Computed values

B4AsSb3 (R3m) by DFT-HSE06 → unit-cell volume (hexagonal axes) 403.1 Å³, number of atoms in the cell 24, volume per atom 16.80 Å³
Cs (Cmcm) by DFT-r2SCAN → unit-cell volume 498.0 Å³, number of atoms in the cell 4
Rh2O3(III)-type In2O3 by r2SCAN+rVV10 → unit-cell volume (Z = 8) 496.8 Å³
Ni3Rh2 (R-3m) by DFT-r2SCAN → unit-cell volume (hexagonal axes) 182.2 Å³, number of atoms in the cell 15
PtAl3 (P-6m2) by DFT (LDA) → unit-cell volume 61.28 Å³, number of formula units Z 1
PdIn7V7O28(SO4) (P1) by r2SCANh → unit-cell volume 643.2 Å³, number of formula units Z 1
LuCo3B2 (P6/mmm) by vdW-DF-cx → unit-cell volume (Z = 1) 62.28 Å³
Li3Pt2H12 (P-4m2) by DFT-r2SCAN → unit-cell volume 139.7 Å³, number of formula units Z 1